We ran r2SCAN+rVV10 with HSE06 band edges on the point defect V(Se) in monoclinic YBiSe3 in P21/m (Wyckoff position 2e (0.75, 0.25, -0.02), at the chemical potential limit most favorable to the defect) (remark: further charges may be stable) and found that its formation energy with Fermi level at valence band top (charge +2) is -0.42 eV, its formation energy with Fermi level at valence band top (charge +1) is 0.39 eV, its formation energy with Fermi level at valence band top (charge 0) is 0.93 eV, its formation energy with Fermi level at valence band top (charge -1) is 2.45 eV and its formation energy with Fermi level at valence band top (charge -2) is 3.57 eV.

We ran r2SCAN with HSE06 band edges on the point defect V(Cu) in tetragonal SrCu2O4 in I41/a (in equilibrium with the competing phases the host would decompose into) (remark: further charges may be stable) and found that its formation energy with Fermi level at valence band top (charge +2) is 1.14 eV, its formation energy with Fermi level at valence band top (charge +1) is 1.88 eV, its formation energy with Fermi level at valence band top (charge 0) is 4.00 eV, its formation energy with Fermi level at valence band top (charge -1) is 5.98 eV, its formation energy with Fermi level at valence band top (charge -2) is 8.95 eV and its formation energy with Fermi level at valence band top (charge -3) is 11.56 eV.

When the point defect N(S) in tetragonal chalcocite (dicopper sulfide) (Δμ at the growth limit of lowest defect ΔH_f) is calculated with r2SCAN with HSE06 band edges, the formation energy with Fermi level at valence band top (charge 0) is 3.90 eV and the formation energy with Fermi level at valence band top (charge -1) is 3.99 eV.

When the point defect Te(Se) in monoclinic KAgHfTe2Se in P21/m (Δμ at the growth limit of lowest defect ΔH_f) is calculated with r2SCAN+rVV10 with HSE06 band edges, the formation energy with Fermi level at valence band top (charge 0) is 0.19 eV.

When S vacancy in AgIn5S8 in F-43m (site 16e at 0.87 0.87 0.87, in the growth that favours it most) is calculated with r2SCAN with HSE06 band edges (remark: further charges may be stable), the formation energy with Fermi level at valence band top (charge +2) is -1.37 eV, the formation energy with Fermi level at valence band top (charge +1) is -0.47 eV and the formation energy with Fermi level at valence band top (charge 0) is 0.47 eV.

We ran r2SCAN with HSE06 band edges on the point defect Si(i) in orthorhombic dibarium silicate in Pnma (Δμ at the growth limit of lowest defect ΔH_f) and found that its formation energy with Fermi level at valence band top (charge +4) is -8.85 eV, its formation energy with Fermi level at valence band top (charge -1) is 9.65 eV and its formation energy with Fermi level at valence band top (charge -2) is 14.44 eV.

We ran r2SCAN+rVV10 with HSE06 band edges on the point defect Li(Mg) in rhombohedral Bi2MgSe4 in R-3m (Δμ at the growth limit of lowest defect ΔH_f) and found that its formation energy with Fermi level at valence band top (charge 0) is 0.25 eV and its formation energy with Fermi level at valence band top (charge -1) is 0.26 eV.

When the point defect N(i) in monoclinic ordered In0.125Ga0.875N in Cm (in equilibrium with the competing phases the host would decompose into) is calculated with r2SCAN with HSE06 band edges, the formation energy with Fermi level at valence band top (charge +2) is 1.83 eV, the formation energy with Fermi level at valence band top (charge 0) is 3.94 eV and the formation energy with Fermi level at valence band top (charge -1) is 6.38 eV.